DFT results

formula  space group  theory  remark  result
SrZn2O3  Immm  HSE06 hybrid DFT  -  cell volume V (Z = 2) 148.3 Å³
TaCoSi  Pnma  r2SCAN meta-GGA  -  cell volume V 156.6 Å³; number of atoms in the cell 12
AlVO4 (aluminium orthovanadate)  I41/amd  PET-MAD-S 1.6+D3(BJ) (machine-learned potential)  -  cell volume V 260.1 Å³; number of formula units Z 4
α-Ti  P63/mmc  WC  -  cell volume V 33.62 Å³; number of atoms in the cell 2; volume per atom 16.81 Å³
Ge2BiSbTe6  Cm  GGA-PBEsol  -  cell volume V (20 atoms) 585.6 Å³
TiGe2 (titanium digermanide)  I4/mmm  DFT-LDA  -  cell volume V 91.96 Å³; number of atoms in the cell 6
LaRh2Ge2  I4/mmm  r2SCAN meta-GGA  -  cell volume V (10 atoms) 187.9 Å³
double perovskite La2ZnPtO6  -  GGA-PBEsol  -  cell volume V 249.4 Å³; number of formula units Z 2
TlErSnCl6  P312  r2SCAN+rVV10  -  cell volume V 285.4 Å³; number of atoms in the cell 9
Ba3Zn2Ga3  Cmcm  r2SCAN meta-GGA  -  cell volume V 917.1 Å³; number of atoms in the cell 32
Eu3Ni13B2  P6/mmm  r2SCAN meta-GGA  -  cell volume V (18 atoms) 232.6 Å³
In3AlN4  Cm  r2SCANh  -  cell volume V 224.8 Å³; number of atoms in the cell 16; volume per atom 14.05 Å³
Na2MnSnI6  R3  GGA-PBEsol  -  cell volume V (hexagonal axes, 30 atoms) 1076 Å³
CrZn12  Im-3  r2SCAN meta-GGA  not the ground state  cell volume V (26 atoms) 389.3 Å³
L12 PdAu3  Pm-3m  SCAN  -  cell volume V 65.76 Å³; number of atoms in the cell 4
In5N2P2As  R3m  MACE-MPA-0 (machine-learned potential)  -  cell volume V (hexagonal axes, 30 atoms) 679.8 Å³
MnFeTi4O8  F-43m  GGA-PBEsol  -  cell volume V 598.1 Å³; number of formula units Z 4
InGaSb2  P3m1  r2SCAN+D3(BJ)  -  cell volume V (4 atoms) 126.0 Å³
ScIn3C3  P-6m2  GGA-PBEsol  -  cell volume V (Z = 1) 122.4 Å³
Sn3SiO8  Immm  rigid-ion Morse (force field)  -  cell volume V (24 atoms) 265.3 Å³
PtCo3Pd  Imm2  GGA-PBEsol  -  cell volume V (10 atoms) 123.7 Å³; volume per atom 12.37 Å³
Sr2RuH6  Fm-3m  r2SCAN meta-GGA  -  cell volume V 438.2 Å³; number of atoms in the cell 36
Pb3Ge7C2  Cm  GGA-PBEsol  -  cell volume V (24 atoms) 548.0 Å³; volume per atom 22.84 Å³
Sr2AlTaSe6  C2/m  GGA-PBEsol  -  cell volume V (Z = 2) 489.7 Å³
NiAl2Ru2  P4/m  GGA-PBEsol  -  cell volume V (Z = 2) 126.8 Å³; volume per atom 12.68 Å³
BiOF  R-3m  HSE06 hybrid DFT  -  cell volume V (hexagonal axes, 18 atoms) 281.2 Å³
Li12Hf5TiN12  P1  r2SCANh  -  cell volume V (30 atoms) 290.1 Å³
CsLuO2  P63/mmc  r2SCAN meta-GGA  -  cell volume V 141.2 Å³; number of atoms in the cell 8; volume per atom 17.65 Å³
Ba2Ni2Pt  P-3m1  GGA-PBEsol  -  cell volume V 144.2 Å³; number of formula units Z 1
Cs4AgH3  Pm-3m  r2SCAN meta-GGA  -  cell volume V 321.3 Å³; number of atoms in the cell 8; volume per atom 40.16 Å³
ZrCoAs  F-43m  MACE-MPA-0 (machine-learned potential)  -  cell volume V (12 atoms) 199.2 Å³
TaNbTe8  P422  GGA-PBEsol  -  cell volume V 284.0 Å³; number of atoms in the cell 10